Simulation summary

* Te0.79Se0.21 glass: r²SCAN+rVV10 (remark: a learned potential made the glass) harmonic c_V at 500 K 0.211 J g⁻¹ K⁻¹, harmonic c_V at 600 K 0.211 J g⁻¹ K⁻¹
* Zr0.54Ni0.46 glass: r2SCAN (remark: a learned potential made the glass) harmonic c_V at 100 K 0.224 J g⁻¹ K⁻¹, harmonic c_V at 150 K 0.273 J g⁻¹ K⁻¹, harmonic c_V at 200 K 0.294 J g⁻¹ K⁻¹, harmonic c_V at 250 K 0.305 J g⁻¹ K⁻¹, harmonic c_V at 300 K 0.312 J g⁻¹ K⁻¹, harmonic c_V at 400 K 0.318 J g⁻¹ K⁻¹
* silicon magnesium lanthanum oxynitride glass (Mg/(Si+Mg+La) = 0.39, La/(Si+Mg+La) = 0.08, N/(N+O) = 0.15): r²SCAN+rVV10 (remark: a learned potential made the glass) harmonic c_V at 500 K 0.869 J g⁻¹ K⁻¹, harmonic c_V at 600 K 0.916 J g⁻¹ K⁻¹
* amorphous W60Si20N20: r2SCAN (remark: a learned potential made the glass) harmonic c_V at 100 K 0.104 J g⁻¹ K⁻¹, harmonic c_V at 150 K 0.135 J g⁻¹ K⁻¹, harmonic c_V at 200 K 0.155 J g⁻¹ K⁻¹, harmonic c_V at 250 K 0.169 J g⁻¹ K⁻¹, harmonic c_V at 300 K 0.178 J g⁻¹ K⁻¹, harmonic c_V at 400 K 0.190 J g⁻¹ K⁻¹